- BC$_{2}$N (space group Pmm2): r2SCANh magnetic moment per formula unit 0.00 μB
- HfO$_{4}$Zn$_{2}$ (space group R$\bar{3}$m): DFT-r2SCAN magnetic moment per formula unit 0.00 μB
- Ag$_{2}$Cl$_{4}$Mn (space group I$\bar{4}$): PBEsol+SOC (remark: another spin order may be lower) magnetic moment per formula unit 5.00 μB
- Mn2FePt (space group P4/mmm): DFT-PBE net moment 1.75 μB/formula unit
- CdFe16Ge7O32 (space group Cm): r2SCAN+U (remark: the magnetic order is undecided) magnetic moment per formula unit 34.00 μB
- Ir3Fe2Ni2 (space group Cmcm): DFT-PBEsol (remark: another spin order may be lower) total spin moment 5.65 μB per formula unit
- NaTaTe2 (space group P31m): r2SCAN+rVV10 magnetic moment 0.00 μB per formula unit
- Pd3B (space group Pnma): DFT-r2SCAN magnetic moment 0.00 μB/formula unit